Computed values

1. KMgP [P4/nmm], conduction-band electrons: HSE06 + SOC Seebeck coefficient (1e+18 cm⁻³ doping, 300 K) -301 μV/K, Seebeck coefficient (1e+19 cm⁻³ doping, 300 K) -126 μV/K, Seebeck coefficient (1e+20 cm⁻³ doping, 300 K) -36 μV/K
2. InScGaY2N5 [Cm]: DFT (r2SCAN) lowest zone-center optical phonon frequency (negative if imaginary) 78.89 cm⁻¹, average high-frequency dielectric constant 6.237, orientationally averaged refractive index in the long-wavelength limit 2.498